{"formula": "Pt6AlGe", "sg": "I-42m", "xc": "r²SCAN", "bare plasma frequency ωpl [eV]": 3.32, "rms Fermi velocity ⟨v_F²⟩^(1/2) [×10⁵ m/s]": 3.50, "resistivity–mean free path product (ρλ) [×10⁻¹⁶ Ω m²]": 16.9, "ħω_p,min [eV]": 3.03, "plasma frequency along the direction where it is highest [eV]": 3.45, "ρ0λ along the best axis [×10⁻¹⁶ Ω m²]": 15.5}
{"formula": "Cu2ZrTe2Se", "sg": "C2/m, #12", "xc": "r²SCAN", "bare plasma frequency ωpl [eV]": 0.41, "rms Fermi velocity ⟨v_F²⟩^(1/2) [×10⁵ m/s]": 2.52, "resistivity–mean free path product (ρλ) [×10⁻¹⁶ Ω m²]": 839, "ħω_p,min [eV]": 0.18, "plasma frequency along the direction where it is highest [eV]": 0.63, "ρ0λ along the best axis [×10⁻¹⁶ Ω m²]": 389}
{"formula": "Mg6RhSn2", "sg": "P-62m, #189", "xc": "r²SCAN", "bare plasma frequency ωpl [eV]": 4.34, "rms Fermi velocity ⟨v_F²⟩^(1/2) [×10⁵ m/s]": 6.69, "resistivity–mean free path product (ρλ) [×10⁻¹⁶ Ω m²]": 19.0, "ħω_p,min [eV]": 3.76, "plasma frequency along the direction where it is highest [eV]": 5.32, "ρ0λ along the best axis [×10⁻¹⁶ Ω m²]": 14.2}
{"formula": "GdThPd2", "sg": "Amm2, #38", "xc": "r²SCAN", "bare plasma frequency ωpl [eV]": 4.19, "rms Fermi velocity ⟨v_F²⟩^(1/2) [×10⁵ m/s]": 4.65, "resistivity–mean free path product (ρλ) [×10⁻¹⁶ Ω m²]": 14.1, "ħω_p,min [eV]": 3.89, "plasma frequency along the direction where it is highest [eV]": 4.47, "ρ0λ along the best axis [×10⁻¹⁶ Ω m²]": 12.6}
{"formula": "Fr2VI6", "sg": "R-3m", "xc": "r²SCAN+U+rVV10", "bare plasma frequency ωpl [eV]": 1.38, "rms Fermi velocity ⟨v_F²⟩^(1/2) [×10⁵ m/s]": 1.51, "resistivity–mean free path product (ρλ) [×10⁻¹⁶ Ω m²]": 44.0, "ħω_p,min [eV]": 1.32, "plasma frequency along the direction where it is highest [eV]": 1.48, "ρ0λ along the best axis [×10⁻¹⁶ Ω m²]": 38.5}
{"formula": "Sr4Ca5", "sg": "I4/mmm, #139", "xc": "r²SCAN", "bare plasma frequency ωpl [eV]": 3.18, "rms Fermi velocity ⟨v_F²⟩^(1/2) [×10⁵ m/s]": 4.16, "resistivity–mean free path product (ρλ) [×10⁻¹⁶ Ω m²]": 22.4, "ħω_p,min [eV]": 3.10, "plasma frequency along the direction where it is highest [eV]": 3.34, "ρ0λ along the best axis [×10⁻¹⁶ Ω m²]": 21.1}
{"formula": "Ti3Au4In", "sg": "P4/mmm, #123", "xc": "r²SCAN", "bare plasma frequency ωpl [eV]": 4.14, "rms Fermi velocity ⟨v_F²⟩^(1/2) [×10⁵ m/s]": 4.24, "resistivity–mean free path product (ρλ) [×10⁻¹⁶ Ω m²]": 13.3, "ħω_p,min [eV]": 3.35, "plasma frequency along the direction where it is highest [eV]": 4.48, "ρ0λ along the best axis [×10⁻¹⁶ Ω m²]": 12.2}
{"formula": "CaMgIn", "sg": "I4/mmm, #139", "xc": "r²SCAN", "bare plasma frequency ωpl [eV]": 4.23, "rms Fermi velocity ⟨v_F²⟩^(1/2) [×10⁵ m/s]": 5.81, "resistivity–mean free path product (ρλ) [×10⁻¹⁶ Ω m²]": 17.2, "ħω_p,min [eV]": 3.59, "plasma frequency along the direction where it is highest [eV]": 4.51, "ρ0λ along the best axis [×10⁻¹⁶ Ω m²]": 15.6}
{"formula": "Ni8GeAs2", "sg": "C2/m, #12", "xc": "r²SCAN", "bare plasma frequency ωpl [eV]": 3.62, "rms Fermi velocity ⟨v_F²⟩^(1/2) [×10⁵ m/s]": 3.20, "resistivity–mean free path product (ρλ) [×10⁻¹⁶ Ω m²]": 12.7, "ħω_p,min [eV]": 3.00, "plasma frequency along the direction where it is highest [eV]": 4.10, "ρ0λ along the best axis [×10⁻¹⁶ Ω m²]": 10.2}
{"formula": "Mg2In2Ga15", "sg": "R-3m, #166", "xc": "r²SCAN", "bare plasma frequency ωpl [eV]": 5.73, "rms Fermi velocity ⟨v_F²⟩^(1/2) [×10⁵ m/s]": 8.26, "resistivity–mean free path product (ρλ) [×10⁻¹⁶ Ω m²]": 13.2, "ħω_p,min [eV]": 5.49, "plasma frequency along the direction where it is highest [eV]": 6.19, "ρ0λ along the best axis [×10⁻¹⁶ Ω m²]": 11.8}
{"formula": "MgCo2B2", "sg": "Fddd", "xc": "r²SCAN", "bare plasma frequency ωpl [eV]": 1.63, "rms Fermi velocity ⟨v_F²⟩^(1/2) [×10⁵ m/s]": 3.68, "resistivity–mean free path product (ρλ) [×10⁻¹⁶ Ω m²]": 72.6, "ħω_p,min [eV]": 0.90, "plasma frequency along the direction where it is highest [eV]": 2.13, "ρ0λ along the best axis [×10⁻¹⁶ Ω m²]": 45.1}
{"formula": "NiCu2Zn6", "sg": "P-3m1", "xc": "r²SCAN", "bare plasma frequency ωpl [eV]": 7.46, "rms Fermi velocity ⟨v_F²⟩^(1/2) [×10⁵ m/s]": 10.9, "resistivity–mean free path product (ρλ) [×10⁻¹⁶ Ω m²]": 9.79, "ħω_p,min [eV]": 6.76, "plasma frequency along the direction where it is highest [eV]": 7.78, "ρ0λ along the best axis [×10⁻¹⁶ Ω m²]": 9.07}